First-principles data

compound & symmetry & case & functional & remark & result \\
\hline
Sr$_{2}$FeRhO$_{6}$ & Fm$\bar{3}$m, #225 & - & hybrid DFT (HSE06) & - & largest magnitude of the magnetisation integrated over one Fe-centred atomic sphere 3.96 μ_B; largest magnitude of the magnetisation integrated over one Rh-centred atomic sphere 1.10 μ_B; largest magnitude of the magnetisation integrated over one O-centred atomic sphere 0.23 μ_B \\
SrNb$_{2}$O$_{6}$ (010) covered by MnAs (10$\bar{1}$0) & - & - & r²SCAN+rVV10 & this method failed a lab check: work of separation & interfacial work of separation 0.55 J/m2 \\
Fm-3m AgBr(100) on R-3m Ba3As2O8(0001) & - & - & r²SCAN+rVV10 with HSE06 band edges & - & valence-band edge of AgBr above that of Ba$_{3}$As$_{2}$O$_{8}$ 1.86 eV; conduction-band edge of AgBr above that of Ba$_{3}$As$_{2}$O$_{8}$ -2.47 eV \\
ZrCoAl$_{2}$ & Pnma, #62 & - & DFT (r2SCAN) & - & magnetic moment 0.00 Bohr magnetons per atom \\
Ta$_{2}$CrB$_{2}$ & P4/mbm, #127 & - & PBEsol+SOC & - & electrical resistivity at 300 K 29.0 micro-ohm cm \\
Ba$_{3}$AlP$_{3}$ & Cmce, #64 & - & r²SCAN+rVV10 & - & B$_{0}$ 45 GPa \\
Ba4Sr2Pd & C2/m & - & DFT (r2SCAN) & - & magnetic moment 0.00 Bohr magnetons per atom \\
CuAuSe4 & P21/m & electrons & r²SCAN+SOC & The undoped crystal's own electrons and holes change the coefficient by 10 μV/K or more up to 10¹⁸ per cm³ at 300 K, up to 10¹⁹ at 600 K and up to 10²⁰ at 900 K, and the second set's often at heavier doping and lower temperature too. Those values hang on the gap, and on giving electrons and holes the same relaxation time. r2SCAN usually makes a gap too narrow. HSE06 gives these bands a gap of 0.52 eV & thermoelectric power at room temperature and a carrier density of 1e+18 cm⁻³ -162 uV/K; thermoelectric power at room temperature and a carrier density of 1e+19 cm⁻³ -215 uV/K; thermoelectric power at room temperature and a carrier density of 1e+20 cm⁻³ -69 uV/K \\